Simulation summary

compound & symmetry & method & volume [Å³ per atom] \\
\hline
Na$_5$Mg$_3$Ti$_2$S$_{10}$ & C2/m & DFT (PBEsol) & 18.8 \\
HfMoC & P3m1 & DFT-LDA & 13.5 \\